Simulation summary

At the r²SCAN level, the (001) surface of LaMnIrSi2 in I-4m2 (ending in half a plane of La over Si) shows a m_loc of the uppermost Mn sites of 3.22 Bohr magnetons. According to r2SCAN+rVV10, the cesium protactinium oxide Cs6PaO6 in R-3, #148 has an absolute value of eQV_zz/h at the oxygen nucleus of 1.94 MHz and a highest-frequency O NQR line of 0.577 MHz. At the r2SCAN with HSE06 band edges level, a copper-on-silicon antisite defect in Tb3CuSiSe7 in P63, #173 (in the growth regime where the defect forms most readily) shows a formation energy (charge -2, Fermi level at VBM) of 3.14 eV and a formation energy (charge -3, Fermi level at VBM) of 4.48 eV. According to r²SCAN, Na2DyWO4(PO4) in Ibca, #73 has a DOS effective mass md* of the conduction band of 4.1 m_e, a 300 K effective density of conduction-band states NC of 2.1e+20 cm^-3, an energy separation to the next conduction band of 0.00 eV, an effective mass of a hole (m*h) of 12 m_e, a DOS effective mass m*_DOS (holes) of 13 m_e and a 300 K effective density of valence-band states NV of 1.1e+21 cm^-3. At the GGA-PBEsol level, a (110)-oriented surface of Mn-Co compound Mn3Co in P4/mmm, #123 (7.9-Å-thick slab) (remark: doubtful) shows a surface energy per unit area of 2.63 J m⁻². According to r2SCAN+rVV10, the Ru-Bi compound RuBi4 in P4/nbm, #125 has a density of states at the Fermi level of 0.52 per eV per atom. At the r2SCAN with HSE06 band edges level, O on Br's site in Ba2(BO3)Br in P-3m1 (in the growth that favours it most) shows a formation energy (charge 0, Fermi level at VBM) of 1.47 eV and a formation energy (charge -1, Fermi level at VBM) of 2.85 eV. At the r2SCAN+rVV10 level, C28H28N2O4 in P-1, #2 shows a hole band mass in a direction inclined at 12° to [001] of 3.8 m_e, a hole effective mass at 19° from the normal to the bc plane of 7.7 m_e and a hole mass 9° off the (010) normal of 18 m_e. According to evGW0@r2SCAN, CaGa4O7 in C2/c has a calculated widest DOS gap near the Fermi level EF of 5.114 eV and a calculated HOMO-LUMO energy gap ΔEHL of 5.114 eV. At the HSE06 level, a silicon-on-oxygen antisite defect in glassy SiO2 (average over sites) (remark: this method failed its lab check; a learned potential made the glass; HSE06 spreads holes too much in silica) shows a double donor level (+2/+1) above Ev of 2.76 eV, a double donor level (+2/+1) below Ec of 4.73 eV, a donor level (+1/0) above Ev of 3.61 eV, a donor level (+1/0) below Ec of 3.88 eV, an acceptor level (0/-1) above Ev of 6.04 eV and an acceptor level (0/-1) below Ec of 1.46 eV. At the LDA level, HfZrIr2Co2In2 in P-4m2, #115 (-1.6% equibiaxial strain in (001)) shows a net magnetic moment μ of 0.15 μB/atom. According to r2SCAN + spin-orbit coupling, hole carriers in thallium oxide Tl4O3 in P21/m, #11 (remark: The undoped crystal's own electrons and holes change the coefficient by 10 μV/K or more up to 10¹⁸ per cm³ at 900 K, and the second set's often at heavier doping and lower temperature too. Those values hang on the gap, and on giving electrons and holes the same relaxation time. r2SCAN usually makes a gap too narrow. HSE06 gives these bands a gap of 1.19 eV) has a maximum power factor divided by relaxation time at 300 K with a Seebeck coefficient magnitude of at least 100 μV/K of 6.6 ×10¹⁰ W/(m K² s).